First-principles data

ZrCaGeO5(10-2) (P-1) (terminated by O over O and O, from the bulk band edges) was studied in DFT-HSE06, where its surface electron affinity χ equals 3.3 eV. Within r²SCAN+rVV10, YbNaFr2Cl6 (Fm-3m) is found to have a formation energy per atom of -2.4 eV atom⁻¹. A scandium-on-hafnium antisite defect in HfScCuSe4 (Imma) was studied in DFT-HSE06, where its (0/−) defect level above the top of the valence band equals 0.00 eV and its (0/−) defect level below the bottom of the conduction band equals 0.59 eV. Al2Fe (Fddd) was studied in DFT-r2SCAN, where its cohesive energy equals 4.18 eV atom⁻¹ and its calculated density equals 4.66 g/cm³. Within r²SCAN+SOC, Pt2AgSe3 (P-3m1) (remark: The undoped crystal's own electrons and holes change the coefficient by 10 μV/K or more up to 10¹⁹ per cm³ at 300 K, up to 10²⁰ at 600 K and up to 10²¹ at 900 K, and the second set's often at heavier doping and lower temperature too. Those values, of which some even have their sign reversed, hang on the gap, and on giving electrons and holes the same relaxation time. r2SCAN usually makes a gap too narrow. HSE06 gives these bands a gap of 0.55 eV) is found to have an intrinsic carrier density at 300 K of 5.5e+17 cm⁻³, an intrinsic carrier density at 600 K of 1.9e+19 cm⁻³ and an intrinsic carrier density at 900 K of 8.3e+19 cm⁻³. Within DFT-r2SCAN, orthorhombic lanthanum lutetium oxide is found to have a lowest Γ-point phonon frequency excluding acoustic modes (imaginary reported as negative) of 75.69 cm^-1, a mean electronic dielectric constant ε∞ of 4.359 and an isotropically averaged refractive index n(λ → ∞) of 2.088. Within r²SCAN+SOC, ordered Mg0.25Cd0.75Se (P-43m) is found to have an intrinsic conductivity normalised by the relaxation time τ at 900 K of 0.00058 ×10¹⁸ per Ω m s. Within r²SCAN+U, WCoSmNaO6 (P2_1) (at a temperature of 300 K) is found to have a κL along a of 3.9 W/m-K, a lattice thermal conductivity along the b axis of 3.8 W/m-K and a κL,c of 3.3 W/m-K. AgScY2C (P4/mmm) was studied in DFT-r2SCAN, where its interband part of Im ε(ω) at a photon energy of 0.5 eV equals 31, its interband part of Im ε(ω) at a photon energy of 0.75 eV equals 16, its interband part of Im ε(ω) at a photon energy of 1 eV equals 14, its interband part of Im ε(ω) at a photon energy of 1.25 eV equals 15, its interband part of Im ε(ω) at a photon energy of 1.5 eV equals 15 and its interband part of Im ε(ω) at a photon energy of 2 eV equals 10. Hydrogen in an interstitial position in HgCu2SiSe4 (Pmn2_1) was studied in r²SCAN with HSE06 band edges, where its (+/−) defect level above the top of the valence band equals 0.77 eV and its (+/−) defect level below the bottom of the conduction band equals 0.28 eV. Within r²SCAN+rVV10, GaAgTeSe (Cc) is found to have a calculated density of 5.86 g/cm³, an energy relative to competing phases of 12 meV atom⁻¹ and a cohesive energy of 3.25 eV atom⁻¹. Fe6Co2MnNi (I4mm) (I4mm order with 57% unlike pairs) was studied in PET-OMat-S (machine-learned potential), where its formation energy per atom equals 0.0 eV atom⁻¹.